According to DFT-r2SCAN, SrPt₅P₂ (Immm, #71) has a 5d orbital population per Pt atom (occupied states) of 8.9, a normalized first moment of the occupied Pt 5d projected density of states about EF of -3.78 eV, a 3p orbital population per P atom (occupied states) of 3.6 and a normalized first moment of the occupied P 3p projected density of states about EF of -5.78 eV.
According to DFT-r2SCAN, YAg₂SnS₄ (P2/m, #10) has a 3p orbital population per S atom (occupied states) of 4.8 and a normalized first moment of the occupied S 3p projected density of states about EF of -3.48 eV.
According to DFT-r2SCAN, Bi₃TcO₇ (P2₁, #4) has a 6s orbital population per Bi atom (occupied states) of 1.8, a normalized first moment of the occupied Bi 6s projected density of states about EF of -9.24 eV, a 6p orbital population per Bi atom (occupied states) of 1.3, a normalized first moment of the occupied Bi 6p projected density of states about EF of -4.88 eV, a 4d orbital population per Tc atom (occupied states) of 4.6 and a normalized first moment of the occupied Tc 4d projected density of states about EF of -4.29 eV.
According to DFT-r2SCAN, Ba₂Rh₃AuSn₄ (P-4m2, #115) has a 5p orbital population per Ba atom (occupied states) of 6.0, a normalized first moment of the occupied Ba 5p projected density of states about EF of -13.36 eV, a 4d orbital population per Rh atom (occupied states) of 8.6, a normalized first moment of the occupied Rh 4d projected density of states about EF of -2.01 eV, a 5d orbital population per Au atom (occupied states) of 9.7 and a normalized first moment of the occupied Au 5d projected density of states about EF of -5.04 eV.
According to DFT-r2SCAN, Y₂Pd₄GeSi₃ (P-4m2, #115) has a 4d orbital population per Y atom (occupied states) of 2.1, a normalized first moment of the occupied Y 4d projected density of states about EF of -2.58 eV, a 4d orbital population per Pd atom (occupied states) of 9.2, a normalized first moment of the occupied Pd 4d projected density of states about EF of -4.18 eV, a 4s orbital population per Ge atom (occupied states) of 1.4 and a normalized first moment of the occupied Ge 4s projected density of states about EF of -9.38 eV.
According to DFT-r2SCAN, AgCu2TaS4 (P-42m) has a 4d orbital population per Ag atom (occupied states) of 9.8, a normalized first moment of the occupied Ag 4d projected density of states about the VBM of -3.75 eV, a 3d orbital population per Cu atom (occupied states) of 9.7, a normalized first moment of the occupied Cu 3d projected density of states about the VBM of -2.10 eV, a 5d orbital population per Ta atom (occupied states) of 3.9 and a 3p orbital population per S atom (occupied states) of 4.6.
According to DFT-r2SCAN, BaNiC2 (Amm2) has a 5p orbital population per Ba atom (occupied states) of 6.0, a normalized first moment of the occupied Ba 5p projected density of states about the VBM of -13.38 eV, a 3d orbital population per Ni atom (occupied states) of 8.8, a normalized first moment of the occupied Ni 3d projected density of states about the VBM of -1.71 eV, a 2p orbital population per C atom (occupied states) of 3.4 and a normalized first moment of the occupied C 2p projected density of states about the VBM of -4.60 eV.
According to DFT-r2SCAN, Sc₂Rh₂Ga₃Al (Cm, #8) has a 4p orbital population per Ga atom (occupied states) of 2.3, a normalized first moment of the occupied Ga 4p projected density of states about EF of -3.13 eV, a 3p orbital population per Al atom (occupied states) of 2.2 and a normalized first moment of the occupied Al 3p projected density of states about EF of -3.19 eV.
At the DFT-r2SCAN level, MoPt₂Cu (Pmmm, #47) shows a 4d orbital population per Mo atom (occupied states) of 5.2, a normalized first moment of the occupied Mo 4d projected density of states about EF of -3.14 eV, a 5d orbital population per Pt atom (occupied states) of 8.9, a normalized first moment of the occupied Pt 5d projected density of states about EF of -4.19 eV, a 3d orbital population per Cu atom (occupied states) of 9.7 and a normalized first moment of the occupied Cu 3d projected density of states about EF of -2.83 eV.
According to DFT-r2SCAN, Sm₂O₂S (P-3m1, #164) has a 5d orbital population per Sm atom (occupied states) of 1.4, a normalized first moment of the occupied Sm 5d projected density of states about the VBM of -2.67 eV, a 2p orbital population per O atom (occupied states) of 4.9, a normalized first moment of the occupied O 2p projected density of states about the VBM of -2.37 eV, a 3p orbital population per S atom (occupied states) of 4.8 and a normalized first moment of the occupied S 3p projected density of states about the VBM of -1.33 eV.
At the r²SCAN+rVV10 level, AgGaP₂Se₆ (Pbca, #61) shows a 4d orbital population per Ag atom (occupied states) of 9.8, a normalized first moment of the occupied Ag 4d projected density of states about the VBM of -3.24 eV, a 4s orbital population per Ga atom (occupied states) of 1.1, a normalized first moment of the occupied Ga 4s projected density of states about the VBM of -7.52 eV, a 4p orbital population per Ga atom (occupied states) of 1.7 and a 3p orbital population per P atom (occupied states) of 3.0.
At the r²SCAN+rVV10 level, NaAgMg₂Br₆ (C2/c, #15) shows a 4d orbital population per Ag atom (occupied states) of 9.9, a normalized first moment of the occupied Ag 4d projected density of states about the VBM of -1.80 eV, a 4p orbital population per Br atom (occupied states) of 5.7 and a normalized first moment of the occupied Br 4p projected density of states about the VBM of -2.34 eV.
At the DFT-r2SCAN level, Ni₆Cu₅Si (Cmmm, #65) shows a 3d orbital population per Ni atom (occupied states) of 9.0, a normalized first moment of the occupied Ni 3d projected density of states about EF of -1.78 eV, a 3d orbital population per Cu atom (occupied states) of 9.7, a normalized first moment of the occupied Cu 3d projected density of states about EF of -2.90 eV, a 3p orbital population per Si atom (occupied states) of 3.1 and a normalized first moment of the occupied Si 3p projected density of states about EF of -5.00 eV.
At the r²SCAN+rVV10 level, La₃GeP (Pmmn, #59) shows a 4p orbital population per Ge atom (occupied states) of 3.0, a normalized first moment of the occupied Ge 4p projected density of states about EF of -1.49 eV, a 3p orbital population per P atom (occupied states) of 3.7 and a normalized first moment of the occupied P 3p projected density of states about EF of -2.92 eV.
At the r²SCAN+rVV10 level, Cs4Sb2O5 (Cm) shows a 5p orbital population per Cs atom (occupied states) of 5.9, a normalized first moment of the occupied Cs 5p projected density of states about the VBM of -7.64 eV, a 5s orbital population per Sb atom (occupied states) of 1.3, a normalized first moment of the occupied Sb 5s projected density of states about the VBM of -6.27 eV, a 5p orbital population per Sb atom (occupied states) of 1.8 and a normalized first moment of the occupied Sb 5p projected density of states about the VBM of -2.83 eV.
At the r²SCAN+U level, KSrPuBr₆ (P-31c, #163) shows a 3p orbital population per K atom (occupied states) of 6.0, a normalized first moment of the occupied K 3p projected density of states about the VBM of -12.74 eV, a 6d orbital population per Pu atom (occupied states) of 1.9, a 5f orbital population per Pu atom (occupied states) of 5.2, a normalized first moment of the occupied Pu 5f projected density of states about the VBM of -0.56 eV and a 4p orbital population per Br atom (occupied states) of 5.5.
At the DFT-r2SCAN level, HfZr5In2 (Pbam) shows a 5d orbital population per Hf atom (occupied states) of 3.0, a normalized first moment of the occupied Hf 5d projected density of states about EF of -1.49 eV, a 4d orbital population per Zr atom (occupied states) of 3.1, a normalized first moment of the occupied Zr 4d projected density of states about EF of -1.43 eV, a 5s orbital population per In atom (occupied states) of 1.1 and a normalized first moment of the occupied In 5s projected density of states about EF of -6.33 eV.
According to DFT-r2SCAN, ScMg₂Zr₂ (I4/mmm, #139) has a 3d orbital population per Sc atom (occupied states) of 1.8, a normalized first moment of the occupied Sc 3d projected density of states about EF of -0.94 eV, a 4d orbital population per Zr atom (occupied states) of 3.4 and a normalized first moment of the occupied Zr 4d projected density of states about EF of -1.10 eV.
According to DFT-r2SCAN, LaAu₂Al (R-3m, #166) has a 5d orbital population per La atom (occupied states) of 2.0, a normalized first moment of the occupied La 5d projected density of states about EF of -2.51 eV, a 4f orbital population per La atom (occupied states) of 0.2, a normalized first moment of the occupied La 4f projected density of states about EF of -2.06 eV, a 5d orbital population per Au atom (occupied states) of 9.6 and a normalized first moment of the occupied Au 5d projected density of states about EF of -5.16 eV.
According to DFT-r2SCAN, Pt₁₂Cu₃Ga (P4/mmm, #123) has a 4p orbital population per Ga atom (occupied states) of 2.2 and a normalized first moment of the occupied Ga 4p projected density of states about EF of -5.10 eV.
According to DFT-r2SCAN, CuAlCr₄Se₈ (F-43m, #216) has a 3d orbital population per Cu atom (occupied states) of 9.7, a normalized first moment of the occupied Cu 3d projected density of states about the VBM of -1.70 eV, a 3p orbital population per Al atom (occupied states) of 1.6, a 3d orbital population per Cr atom (occupied states) of 4.7, a normalized first moment of the occupied Cr 3d projected density of states about the VBM of -2.24 eV and a 4p orbital population per Se atom (occupied states) of 4.7.
According to DFT-r2SCAN, SrGa2Al3 (C2/m) has a 4s orbital population per Ga atom (occupied states) of 1.2, a normalized first moment of the occupied Ga 4s projected density of states about EF of -6.41 eV, a 4p orbital population per Ga atom (occupied states) of 2.5, a normalized first moment of the occupied Ga 4p projected density of states about EF of -3.05 eV, a 3p orbital population per Al atom (occupied states) of 2.1 and a normalized first moment of the occupied Al 3p projected density of states about EF of -4.22 eV.
At the DFT-r2SCAN level, AgZn₂Ga₈ (C2/m, #12) shows a 4d orbital population per Ag atom (occupied states) of 9.7, a normalized first moment of the occupied Ag 4d projected density of states about EF of -5.91 eV, a 3d orbital population per Zn atom (occupied states) of 10, a normalized first moment of the occupied Zn 3d projected density of states about EF of -7.88 eV, a 4s orbital population per Ga atom (occupied states) of 1.2 and a normalized first moment of the occupied Ga 4s projected density of states about EF of -5.99 eV.
At the r²SCAN+rVV10 level, CsYMgI₆ (P312, #149) shows a 5p orbital population per Cs atom (occupied states) of 6.0, a normalized first moment of the occupied Cs 5p projected density of states about the VBM of -7.22 eV, a 4d orbital population per Y atom (occupied states) of 1.7, a 5p orbital population per I atom (occupied states) of 5.5 and a normalized first moment of the occupied I 5p projected density of states about the VBM of -1.13 eV.